Simulation summary

Task: estimate the HSE result for cadmium tin arsenide (100) grown on cadmium tin phosphide (100), fit 2 (remark: not checked against measurements).
Answer: valence offset (film less substrate) 0.41 eV and conduction offset (film less substrate) -0.61 eV

Q: What does r2SCAN+rVV10 give for AlInAs2(112) [zincblende (110)] grown on AlInP2(100) [zincblende (110)], fit 3 (remark: not checked against measurements)?
A: The valence offset (film less substrate) is 0.47 eV and the conduction offset (film less substrate) is -0.20 eV.

Task: estimate the r2SCAN+rVV10 with HSE06 band edges result for silica(100) [P4_12_12] grown on aluminum phosphide (110).
Answer: valence offset (film less substrate) -3.13 eV and conduction offset (film less substrate) 2.16 eV

Q: What does r2SCAN+rVV10 with HSE06 band edges give for I4/mmm OsAl2(001) on F-43m ZnSe(110)?
A: The valence offset (film less substrate) is 0.79 eV and the conduction offset (film less substrate) is -0.52 eV.

Task: estimate the r2SCAN+rVV10 with HSE06 band edges result for Pm-3m BaZrO3(100) on P4/nmm NdSF(001) (remark: 4f levels left out).
Answer: valence offset (film less substrate) -1.71 eV and conduction offset (film less substrate) 0.919 eV

Q: What does r2SCAN+rVV10 with HSE06 band edges give for I-42d CuInTe2(110) on P3121 Te(10-10)?
A: The valence offset (film less substrate) is 0.06 eV and the conduction offset (film less substrate) is 0.48 eV.

Q: What does r2SCAN+rVV10 with dielectric-dependent hybrid r2SCAN band edges give for P-4m2 AlInAs2(100) [zincblende (110)] on F-43m CuBr(110) (remark: not checked against measurements)?
A: The valence offset (film less substrate) is 0.96 eV and the conduction offset (film less substrate) is -0.12 eV.

Task: estimate the r2SCAN+rVV10 with HSE06 band edges result for P63/mmc ScAl3C3(10-12) on F-43m BP(110).
Answer: valence offset (film less substrate) 0.04 eV and conduction offset (film less substrate) -1.18 eV

Q: What does r2SCAN+rVV10 with HSE06 band edges give for lanthanum yttrium oxide (110) grown on bismuth niobate (010)?
A: The valence offset (film less substrate) is -0.843 eV and the conduction offset (film less substrate) is 1.37 eV.

Q: What does r2SCAN+rVV10 with HSE06 band edges give for gallium fluoride (10-14) grown on orthorhombic barium titanate (010)?
A: The valence offset (film less substrate) is -3.62 eV and the conduction offset (film less substrate) is 0.62 eV.

Q: What does r2SCAN+rVV10 with HSE06 band edges give for Fm-3m CaF2(111) on C2/c PrNbO4(22-1) (remark: 4f levels left out)?
A: The valence offset (film less substrate) is -2.47 eV and the conduction offset (film less substrate) is 1.78 eV.

Task: estimate the r2SCAN+rVV10 with HSE06 band edges result for lead selenide (100) grown on barium aluminate (0001), fit 2.
Answer: valence offset (film less substrate) 3.09 eV and conduction offset (film less substrate) -2.23 eV